Computed values

Na₄OBr₂ in I4/mmm, hole carriers | r2SCAN + SOC (remark: The holes are so heavy that they may hop rather than move in bands, which the calculation assumes) | Seebeck coefficient at 900 K (doping 1e+18 per cm³): 868 μV/K | Seebeck coefficient at 900 K (doping 1e+19 per cm³): 669 μV/K | Seebeck coefficient at 900 K (doping 1e+20 per cm³): 471 μV/K | Seebeck coefficient at 900 K (doping 1e+21 per cm³): 271 μV/K
C6H3KN2O4 in Cc, electrons | r2SCAN + SOC | Seebeck coefficient at 900 K (doping 1e+18 per cm³): -746 μV/K | Seebeck coefficient at 900 K (doping 1e+19 per cm³): -547 μV/K | Seebeck coefficient at 900 K (doping 1e+20 per cm³): -349 μV/K | Seebeck coefficient at 900 K (doping 1e+21 per cm³): -152 μV/K
TeO₂ (tellurium dioxide) in P1̄, hole carriers | r2SCAN + SOC | Seebeck coefficient at 900 K (doping 1e+18 per cm³): 786 μV/K | Seebeck coefficient at 900 K (doping 1e+19 per cm³): 587 μV/K | Seebeck coefficient at 900 K (doping 1e+20 per cm³): 388 μV/K | Seebeck coefficient at 900 K (doping 1e+21 per cm³): 186 μV/K
m-lanthanum niobate, hole carriers | r2SCAN + SOC | Seebeck coefficient at 900 K (doping 1e+18 per cm³): 825 μV/K | Seebeck coefficient at 900 K (doping 1e+19 per cm³): 627 μV/K | Seebeck coefficient at 900 K (doping 1e+20 per cm³): 429 μV/K | Seebeck coefficient at 900 K (doping 1e+21 per cm³): 235 μV/K